At the PBE+D3(BJ) level, monoclinic B2 N1 P1 in Cm (+0.75% axial strain in the [010] direction) shows a modulus of rigidity (Hill average) of 113.3 GPa, a Hill Young's modulus E_H of 283.0 GPa, a strain energy per atom of 0.842 meV atom⁻¹, a longitudinal stress in uniaxial tension (+) or compression (−) of 3.858 GPa and a polycrystalline Poisson's ratio ν (Hill average) of 0.249.
According to CHGNet 0.3.0 (machine-learned potential), rock-salt scandium phosphide has a modulus of rigidity (Hill average) of 24.06 GPa, a Hill Young's modulus E_H of 65.03 GPa, a C11 of 96.58 GPa, a C12 of 61.06 GPa, a C44 of 29.49 GPa and a polycrystalline Poisson's ratio ν (Hill average) of 0.351.
At the PET-OMAD-S (machine-learned potential) level, OsO2 in P42/mnm shows a modulus of rigidity (Hill average) of 83.01 GPa, a Hill Young's modulus E_H of 227.3 GPa, a C11 of 307.9 GPa, a C12 of 280.5 GPa, a C13 of 217.7 GPa and a C33 of 618.8 GPa.
Measurements on ZnO (hexagonal, P63mc) at ambient pressure find a Young's modulus of 122 GPa (polycrystal, 293 K). Measurements on ZnO (zincite, P63mc) at ambient pressure find a shear modulus of 46.8 GPa (single crystal, 298 K). At the DFT (PBEsol) level, B3 zinc oxide (at p = 1.5 GPa) shows a modulus of rigidity (Hill average) of 37.57 GPa, a Hill Young's modulus E_H of 104.2 GPa, a C11 of 177.3 GPa, a C12 of 141.7 GPa and a C44 of 61.60 GPa.